Calculated properties

Formula & Space group & Method & Remark & Result \\
\hline
β-Sn$_3$N$_4$ & P6$_3$/m & GGA-PBEsol & - & unit cell volume 232.1 Å³; number of atoms in the cell 14 \\
Sc$_2$O$_3$ & P$\bar{3}$m1 & PET-OMat-S+D3(BJ) (machine-learned potential) & - & unit cell volume (5 atoms) 55.08 Å³ \\
FeNi4Pt4 & I4/mmm & r²SCAN & - & conventional cell volume 233.6 Å³; number of formula units Z 2; volume per atom 12.98 Å³ \\
scheelite WCaO$_4$ & - & rev-vdW-DF2 & - & cell volume V 312.7 Å³; number of atoms in the cell 24 \\
AgCu$_4$Ca$_2$Ge$_3$ & P$\bar{4}$m2 & r²SCAN & - & unit cell volume 176.0 Å³; number of formula units Z 1; volume per atom 17.60 Å³ \\
Pt$_3$Hf$_2$SSe$_9$ & Cm & HSE06+D3 & - & unit-cell volume 682.3 Å³; number of formula units Z 2 \\
Ba2PdO2F2 & I4/mmm & GGA-PBEsol & - & unit cell volume 238.2 Å³; number of formula units Z 2 \\
TlCu2SnBr8 & P-1 & r²SCAN+rVV10 & - & cell volume V 366.7 Å³; number of formula units Z 1 \\
Sn$_3$Cu$_5$Ni$_4$ & P3m1 & GGA-PBEsol & - & unit cell volume (Z = 1) 158.1 Å³ \\
In$_3$CuBa$_2$ & Cm & r²SCAN & - & cell volume (12 atoms) 362.2 Å³ \\
MgCuKS$_2$ & I$\bar{4}$m2 & r²SCAN & - & cell volume V 211.8 Å³; number of formula units Z 2; volume per atom 21.18 Å³ \\
GaIrRuHf & F$\bar{4}$3m & rSCAN & - & cell volume V (16 atoms) 244.3 Å³ \\
CrVLa$_2$O$_6$ & P4/mmm & PET-OMat-S (machine-learned potential) & - & cell volume (10 atoms) 122.5 Å³ \\
C$_6$H$_{14}$O$_5$ & C2 & r²SCAN+D3(BJ) & doubtful & conventional cell volume 376.1 Å³; number of atoms in the cell 50; volume per atom 7.523 Å³ \\
IrRuSc$_2$ & Fm$\bar{3}$m & r²SCAN & - & cell volume (Z = 4) 262.1 Å³ \\
WC-type RuB & - & LDA & - & unit cell volume 19.62 Å³; number of formula units Z 1 \\
LaCsTe$_2$ & R3m & PET-OMat-S+D3(BJ) (machine-learned potential) & - & unit cell volume (hexagonal axes, Z = 3) 507.4 Å³; volume per atom 42.28 Å³ \\
Tc$_2$VAs & Fm$\bar{3}$m & r²SCAN+rVV10 & - & conventional cell volume (16 atoms) 216.3 Å³ \\
scotlandite (PbSO$_3$) & - & SevenNet-l3i5 (machine-learned potential) & - & unit-cell volume (10 atoms) 155.6 Å³ \\
In2AgF3 & P-3m1 & GGA-PBEsol & - & conventional cell volume 102.8 Å³; number of atoms in the cell 6 \\
V3WCN2 & Imm2 & r²SCAN & - & cell volume 139.5 Å³; number of atoms in the cell 14 \\
GeSe$_2$ & P$\bar{3}$m1 & r²SCAN+rVV10 & - & unit-cell volume 69.20 Å³; number of formula units Z 1 \\
LaZn11 & I41/amd & revTPSS & - & volume of the conventional unit cell 734.9 Å³; number of formula units Z 4 \\
Ni2AuCuSn4 & P-3m1 & HSE & - & unit-cell volume (8 atoms) 148.8 Å³; volume per atom 18.60 Å³ \\
PdTe$_2$ & Pa$\bar{3}$ & WC & - & volume of the conventional unit cell 292.4 Å³; number of atoms in the cell 12; volume per atom 24.36 Å³ \\
CaCd2P2 & P-3m1 & PET-MAD-S 1.6 (machine-learned potential) & - & unit cell volume 112.2 Å³; number of formula units Z 1 \\
CrTi$_2$ & I4/mmm & r²SCAN & - & cell volume V 98.52 Å³; number of atoms in the cell 6 \\
MnP-type NiGe & - & PET-OMAD-S (machine-learned potential) & - & volume of the conventional unit cell 104.8 Å³; number of atoms in the cell 8 \\
Cu$_2$Sr$_2$OSeF$_2$ & P4mm & HSE & - & unit cell volume (Z = 1) 129.3 Å³ \\
Cu3Sn & P63/mmc & MACE-MPA-0 (machine-learned potential) & - & unit cell volume (Z = 2) 116.0 Å³ \\
CuSiO3 & P21/m & r²SCAN+U & - & unit cell volume (20 atoms) 229.0 Å³; volume per atom 11.45 Å³ \\
HfMnPdRh & F-43m & r²SCAN & - & unit cell volume (Z = 4) 258.4 Å³; volume per atom 16.15 Å³ \\